Task: estimate the HSE06+D3 result for monoclinic Bi₄Se₃S₅ in Cm.
Answer: mean Se NN distance 2.366 angstrom and mean S NN distance 2.434 angstrom